{"compound": "cubic MgO (magnesium monoxide)", "space_group": "Fm-3m, No. 225", "system": "titanium–vacancy complex (Ti_Mg–V_O)", "method": "HSE06", "(+3/+2) level relative to the valence band maximum [eV]": 2.51, "(+3/+2) level's depth below the conduction band minimum [eV]": 4.04, "(+2/+1) level relative to the valence band maximum [eV]": 3.16, "(+2/+1) level's depth below the conduction band minimum [eV]": 3.38, "(+1/0) level relative to the valence band maximum [eV]": 4.61, "donor ionization energy (+1/0) [eV]": 1.93}
{"compound": "orthorhombic Ca3MnN4", "space_group": "Pnma, No. 62", "method": "r²SCAN", "density ρ [g/cm3]": 3.59}